Computed values

SrAl4Sb2O12 in I4/m, 300 K | DFT (r2SCAN) | frequency below which heat is carried in 100 nm grains (50%): 115 cm-1 | frequency below which heat is carried in 100 nm grains (90%): 360 cm-1
VSiF6 in R-3, at 600 K | r2SCAN+U | frequency below which heat is carried in 100 nm grains (50%): 75 cm-1 | frequency below which heat is carried in 100 nm grains (90%): 273 cm-1
Mg2MnNb2O8 in C2/c, 600 K | r2SCAN+U | frequency below which heat is carried in 100 nm grains (50%): 83 cm-1 | frequency below which heat is carried in 100 nm grains (90%): 399 cm-1
NaMgAs in P4/nmm, 300 K | DFT (r2SCAN) | frequency below which heat is carried in 100 nm grains (50%): 83 cm-1 | frequency below which heat is carried in 100 nm grains (90%): 273 cm-1
Sc2In4O9 in P-3c1, 600 K | DFT (r2SCAN) | frequency below which heat is carried in 100 nm grains (50%): 69 cm-1 | frequency below which heat is carried in 100 nm grains (90%): 165 cm-1
KGdTe2 in R-3m, 300 K | r2SCAN+rVV10 | frequency below which heat is carried in 100 nm grains (50%): 55 cm-1 | frequency below which heat is carried in 100 nm grains (90%): 110 cm-1
YZnPO in R-3m, 600 K | DFT (r2SCAN) | frequency below which heat is carried in 100 nm grains (50%): 81 cm-1 | frequency below which heat is carried in 100 nm grains (90%): 156 cm-1
MgIn2F8 in C2/m, 300 K | DFT (r2SCAN) | frequency below which heat is carried in 100 nm grains (50%): 69 cm-1 | frequency below which heat is carried in 100 nm grains (90%): 211 cm-1